DFT results

Calculations on Ba3SrCa5 [P63/mcm] with r2SCAN yield an absolute value of the nuclear quadrupole coupling constant of strontium of 20.4 MHz and a frequency of the uppermost Sr NQR line of 3.39 MHz.

Calculations on CsF<sub>6</sub>PdRb<sub>2</sub> [P2<sub>1</sub>/c] with r2SCAN yield an absolute value of the nuclear quadrupole coupling constant of rubidium of 13.9 MHz and a frequency of the uppermost Rb NQR line of 7.24 MHz.

With r2SCAN, we obtain for CoNiVZn [P4mm] an absolute value of the nuclear quadrupole coupling constant of cobalt of 3.83 MHz, a frequency of the uppermost Co NQR line of 0.820 MHz, a nickel electric field gradient (V<sub>zz</sub>) of -2.52 ×10²¹ V/m², an asymmetry parameter η of the Ni EFG tensor of 0.00, an absolute value of the nuclear quadrupole coupling constant of nickel of 9.85 MHz and a frequency of the uppermost Ni NQR line of 4.93 MHz.

With r2SCAN, we obtain for BaB2S6 [Cmce] an absolute value of the nuclear quadrupole coupling constant of boron of 0.118 MHz and a frequency of the uppermost B NQR line of 0.062 MHz.

With r²SCAN+rVV10, we obtain for Cs<sub>2</sub>Hg<sub>2</sub>I<sub>6</sub>Sr [C2/m] an absolute value of the nuclear quadrupole coupling constant of strontium of 25.4 MHz and a frequency of the uppermost Sr NQR line of 4.13 MHz.

Calculations on Ca<sub>4</sub>MnN<sub>8</sub>Ta<sub>3</sub> [R-3m] with r2SCAN yield an absolute value of the nuclear quadrupole coupling constant of tantalum of 1036 MHz and a frequency of the uppermost Ta NQR line of 222 MHz.

Calculations on N<sub>3</sub>TiZr<sub>2</sub> [Immm] with r2SCAN yield an absolute value of the nuclear quadrupole coupling constant of titanium of 7.00 MHz and a frequency of the uppermost Ti NQR line of 1.49 MHz.

With r2SCAN, we obtain for NaBaP3O6N3H3 [C2/m] an absolute value of the nuclear quadrupole coupling constant of barium of 34.5 MHz and a frequency of the uppermost Ba NQR line of 18.0 MHz.

Calculations on Eu<sub>2</sub>F<sub>10</sub>SnSr<sub>2</sub> [I4/mmm] with r2SCAN yield an absolute value of the nuclear quadrupole coupling constant of europium of 2.08 MHz, a frequency of the uppermost Eu NQR line of 0.623 MHz, a tin electric field gradient (V<sub>zz</sub>) of -3.72 ×10²¹ V/m² and an asymmetry parameter η of the Sn EFG tensor of 0.00.

Calculations on CaZrTiIr2 [I-4m2] with r2SCAN yield an absolute value of the nuclear quadrupole coupling constant of zirconium of 35.5 MHz, a frequency of the uppermost Zr NQR line of 10.7 MHz, a titanium electric field gradient (V<sub>zz</sub>) of 3.04 ×10²¹ V/m², an asymmetry parameter η of the Ti EFG tensor of 0.00, an absolute value of the nuclear quadrupole coupling constant of titanium of 18.1 MHz and a frequency of the uppermost Ti NQR line of 3.89 MHz.

Calculations on BCo<sub>3</sub>Hf [Pm-3m] with r2SCAN yield an absolute value of the nuclear quadrupole coupling constant of cobalt of 13.7 MHz, a frequency of the uppermost Co NQR line of 2.82 MHz, a boron electric field gradient (V<sub>zz</sub>) of 0.14 ×10²¹ V/m², an asymmetry parameter η of the B EFG tensor of 0.00, an absolute value of the nuclear quadrupole coupling constant of boron of 0.134 MHz and a frequency of the uppermost B NQR line of 0.067 MHz.

Calculations on AsGaHf<sub>4</sub>N<sub>2</sub> [P-6m2] with r2SCAN yield an absolute value of the nuclear quadrupole coupling constant of arsenic of 17.5 MHz, a frequency of the uppermost As NQR line of 8.76 MHz, a nitrogen electric field gradient (V<sub>zz</sub>) of -0.33 ×10²¹ V/m², an asymmetry parameter η of the N EFG tensor of 0.00, an absolute value of the nuclear quadrupole coupling constant of nitrogen of 0.161 MHz and a frequency of the uppermost N NQR line of 0.121 MHz.

With r²SCAN+U, we obtain for CrO<sub>6</sub>PtSb [P4<sub>2</sub>nm] an absolute value of the nuclear quadrupole coupling constant of antimony of 74.9 MHz and a frequency of the uppermost Sb NQR line of 19.9 MHz.

Calculations on As<sub>2</sub>MgNi<sub>5</sub> [Immm] with r2SCAN yield an absolute value of the nuclear quadrupole coupling constant of arsenic of 49.6 MHz and a frequency of the uppermost As NQR line of 28.3 MHz.

Calculations on BiSr<sub>5</sub>Zn<sub>2</sub> [I4/mcm] with r2SCAN yield an absolute value of the nuclear quadrupole coupling constant of bismuth of 143 MHz and a frequency of the uppermost Bi NQR line of 23.9 MHz.

Calculations on Ir<sub>5</sub>RuV<sub>2</sub> [Pbam] with r2SCAN yield an absolute value of the nuclear quadrupole coupling constant of ruthenium of 24.0 MHz and a frequency of the uppermost Ru NQR line of 7.11 MHz.

Calculations on Mg14ZrCu [Amm2] with r2SCAN yield an absolute value of the nuclear quadrupole coupling constant of copper of 23.9 MHz and a frequency of the uppermost Cu NQR line of 12.0 MHz.

Calculations on LaCuOTe (lanthanum copper oxytelluride) [P4/nmm] with r2SCAN yield an absolute value of the nuclear quadrupole coupling constant of copper of 2.67 MHz, a frequency of the uppermost Cu NQR line of 1.34 MHz, an oxygen electric field gradient (V<sub>zz</sub>) of 0.31 ×10²¹ V/m², an asymmetry parameter η of the O EFG tensor of 0.00, an absolute value of the nuclear quadrupole coupling constant of oxygen of 0.189 MHz and a frequency of the uppermost O NQR line of 0.057 MHz.

Calculations on BiCrO<sub>3</sub> (bismuth chromite) [P2<sub>1</sub>/c] with r²SCAN+U yield an absolute value of the nuclear quadrupole coupling constant of chromium of 4.69 MHz and a frequency of the uppermost Cr NQR line of 2.42 MHz.

Calculations on Cl<sub>2</sub>Na<sub>5</sub>NbS<sub>4</sub> [Amm2] with r²SCAN+rVV10 yield an absolute value of the nuclear quadrupole coupling constant of chlorine of 3.33 MHz and a frequency of the uppermost Cl NQR line of 1.75 MHz.

Calculations on Ag<sub>3</sub>BaSr<sub>2</sub> [P4/mmm] with r2SCAN yield an absolute value of the nuclear quadrupole coupling constant of strontium of 12.9 MHz and a frequency of the uppermost Sr NQR line of 2.15 MHz.

Calculations on Ge<sub>2</sub>HfO<sub>7</sub>Sr [C2] with r2SCAN yield an absolute value of the nuclear quadrupole coupling constant of hafnium of 1329 MHz, a frequency of the uppermost Hf NQR line of 283 MHz, a germanium electric field gradient (V<sub>zz</sub>) of 6.27 ×10²¹ V/m², an asymmetry parameter η of the Ge EFG tensor of 0.84, an absolute value of the nuclear quadrupole coupling constant of germanium of 29.7 MHz and a frequency of the uppermost Ge NQR line of 4.66 MHz.

With r2SCAN, we obtain for O<sub>2</sub>RbSc [P6<sub>3</sub>/mmc] an absolute value of the nuclear quadrupole coupling constant of scandium of 18.2 MHz, a frequency of the uppermost Sc NQR line of 3.89 MHz, an oxygen electric field gradient (V<sub>zz</sub>) of -0.28 ×10²¹ V/m², an asymmetry parameter η of the O EFG tensor of 0.00, an absolute value of the nuclear quadrupole coupling constant of oxygen of 0.174 MHz and a frequency of the uppermost O NQR line of 0.052 MHz.

With r2SCAN, we obtain for Zr2Ni6Zn [C2/m] an absolute value of the nuclear quadrupole coupling constant of zinc of 12.3 MHz and a frequency of the uppermost Zn NQR line of 3.43 MHz.